* CHfNZr (Pmm2): GGA-PBE unit cell volume (Z = 2) 99.04 Å³, volume per atom 12.38 Å³
* Ag$_5$Co$_3$Ru$_2$ (P-6m2): GGA-PBE unit cell volume 148.6 Å³, number of atoms in the cell 10, volume per atom 14.86 Å³
* Cd$_2$SeTe$_2$Zn (P3m1): Stillinger-Weber (force field) unit cell volume 179.5 Å³, number of formula units Z 1
* double perovskite Cs2AgInBr6 (Fm-3m): GGA-PBEsol unit cell volume (Z = 4) 1300 Å³, volume per atom 32.51 Å³